First-principles data

CdNi (R-3m) / PBEsol+DMFT / electronic specific heat coefficient: 7.226 mJ/(mol K²)